formula; symmetry; functional; result
orthorhombic Nb₃Ni₃Rh₂; Pmmm; DFT (r2SCAN); "width of the energy range where the principal components of Re ε differ in sign 0.00 eV; mean imaginary part of the interband dielectric function from 800 to 2500 nm 55"
WCo3; Pm-3m; DFT (r2SCAN); "Vzz at the W nucleus 0.00 ×10²¹ V/m²; Vzz at the Co nucleus 0.22 ×10²¹ V/m²; Co-site field-gradient asymmetry parameter 0.00; Co quadrupolar coupling constant CQ (absolute value) 2.25 MHz; max. NQR freq. (Co) 0.481 MHz"